Simulation summary

r2SCAN+rVV10 run on Ge–Sb–Te–S glass (25 at.% Ge, 5 at.% Sb, 53 at.% Te and 17 at.% S) (remark: a learned potential made the glass) finished: vibrational specific heat (harmonic, T = 100 K) = 0.187 J g⁻¹ K⁻¹, vibrational specific heat (harmonic, T = 150 K) = 0.216 J g⁻¹ K⁻¹, vibrational specific heat (harmonic, T = 200 K) = 0.231 J g⁻¹ K⁻¹, vibrational specific heat (harmonic, T = 250 K) = 0.239 J g⁻¹ K⁻¹, vibrational specific heat (harmonic, T = 300 K) = 0.244 J g⁻¹ K⁻¹, vibrational specific heat (harmonic, T = 400 K) = 0.249 J g⁻¹ K⁻¹
r2SCAN+rVV10 run on Si0.588N0.412:H glass (15 at.% H, ρ = 2.273 g/cm³) (remark: a learned potential made the glass) finished: vibrational specific heat (harmonic, T = 500 K) = 1.01 J g⁻¹ K⁻¹, vibrational specific heat (harmonic, T = 600 K) = 1.08 J g⁻¹ K⁻¹